At the GGA-PBEsol level, monoclinic WO₃ in P2₁/c, No. 14 shows a unit-cell volume of 439.8 Å³ and a number of formula units Z of 8.
According to r²SCAN, Ba2Pd6BiAs in R-3m has a unit-cell volume (hexagonal axes) of 709.8 Å³, a number of formula units Z of 3 and a volume per atom of 23.66 Å³.
At the optB88-vdW level, LaRhSi₃ in I4mm, No. 107 shows a unit-cell volume (Z = 2) of 183.5 Å³.
According to GGA-PBEsol, AlIn₃P₄ in P-43m, No. 215 has a unit-cell volume of 192.2 Å³, a number of formula units Z of 1 and a volume per atom of 24.03 Å³.